At the LAK level, TiVInC (P63mc) shows a volume of the unit cell of 117.0 Å³ and a number of formula units Z of 2. At the MACE-MPA-0 (machine-learned potential) level, bct In (remark: doubtful) shows a volume of the unit cell of 54.42 Å³ and a number of atoms in the cell of 2. According to r²SCAN, RbTlO2 (R-3m) has a conventional cell volume (hexagonal axes, 12 atoms) of 202.2 Å³. According to PET-OMAD-S (machine-learned potential), NiGe (P213) has a unit-cell volume (8 atoms) of 101.1 Å³ and a volume per atom of 12.64 Å³. According to PET-OMat-S (machine-learned potential), HfCo3 (Pm-3m) has a volume of the conventional unit cell of 50.84 Å³ and a number of formula units Z of 1. At the r²SCAN level, Cu3Ni (I4/mmm) shows a cell volume of 89.33 Å³ and a number of formula units Z of 2. According to PET-OMat-S+D3(BJ) (machine-learned potential), Sb4Se3Te3 (Pm) has a unit cell volume of 585.5 Å³, a number of atoms in the cell of 20 and a volume per atom of 29.27 Å³. According to r2SCAN+rVV10, RuO3 (Imma) has a unit cell volume (Z = 4) of 209.6 Å³ and a volume per atom of 13.10 Å³. According to PBE, Co2NI (P-4m2) has a cell volume V of 66.13 Å³ and a number of formula units Z of 1. According to r2SCAN+rVV10, Sr2Cu3O4Br2 (I4/mmm) has a conventional cell volume (22 atoms) of 394.9 Å³ and a volume per atom of 17.95 Å³. At the PBEsol level, MoW2Al3O12 (C2/m) shows a volume of the conventional unit cell of 359.5 Å³, a number of atoms in the cell of 36 and a volume per atom of 9.985 Å³. According to r²SCAN, LaPoF (P63/mmc) has a volume of the conventional unit cell of 152.9 Å³, a number of formula units Z of 2 and a volume per atom of 25.49 Å³. At the r²SCAN level, Sr3NiNb2O9 (P-3c1) shows a volume of the unit cell (30 atoms) of 380.1 Å³. According to PBEsol+D3, TlGaSe2 (I4/mcm) has a cell volume V (Z = 4) of 401.9 Å³ and a volume per atom of 25.12 Å³. According to HSE06, KCoSe2 (R3m) has a unit-cell volume (hexagonal axes, 12 atoms) of 254.7 Å³. According to rev-vdW-DF2, RbNaTl2OBr2 (Imm2) has a volume of the conventional unit cell (Z = 2) of 456.1 Å³. At the vdW-DF2 level, Al4Se4BrClI2 (P1) shows a volume of the unit cell of 398.3 Å³ and a number of atoms in the cell of 12. At the vdW-DF3-opt2 level, BaCaZnBi2 (Cmc21) shows a volume of the unit cell (Z = 4) of 649.3 Å³. At the r2SCAN+rVV10 level, Zn2OF2 (P-3m1) shows a cell volume V of 53.55 Å³, a number of formula units Z of 1 and a volume per atom of 10.71 Å³. According to rVV10, TaSn2SSe5 (Cm) has a unit cell volume (18 atoms) of 471.8 Å³. According to HSE06, Ru2Nb2C3 (P-1) has a volume of the conventional unit cell (7 atoms) of 81.66 Å³. At the optB86b-vdW level, ScSb3Te6 (R-3m) shows a volume of the conventional unit cell (hexagonal axes) of 1925 Å³ and a number of atoms in the cell of 60. At the r²SCAN level, Ce2Pt2Cd (P4/mbm) shows a cell volume V (10 atoms) of 235.8 Å³ and a volume per atom of 23.58 Å³. At the r²SCAN level, SrCa3Mg8 (R3m) shows a volume of the unit cell (hexagonal axes) of 1048 Å³ and a number of atoms in the cell of 36. According to PBEsol, Hf3Ir2CuAl3 (P-62m) has a cell volume V of 148.1 Å³, a number of atoms in the cell of 9 and a volume per atom of 16.46 Å³. At the r2SCAN+U level, wurtzite MnO shows a cell volume V (Z = 2) of 53.20 Å³. At the mBEEF level, CdTlAsSe (R3m) shows a unit cell volume (hexagonal axes) of 360.8 Å³ and a number of atoms in the cell of 12. At the Tersoff (force field) level, SiGe (P-6m2) shows a volume of the conventional unit cell of 85.12 Å³ and a number of formula units Z of 2. At the r²SCAN level, Ba6SnSiO10 (I-42m) shows a cell volume of 634.7 Å³ and a number of formula units Z of 2. At the PET-OMAD-S+D3(BJ) (machine-learned potential) level, In3GaAs3P (Pmm2) shows a cell volume of 201.7 Å³ and a number of formula units Z of 1. At the HSE06 level, InAl3Sb4 (Pmm2) shows a unit cell volume of 245.2 Å³, a number of formula units Z of 1 and a volume per atom of 30.64 Å³. According to MACE-MPA-0 (machine-learned potential), VTa (Cmmm) has a cell volume (4 atoms) of 63.93 Å³ and a volume per atom of 15.98 Å³.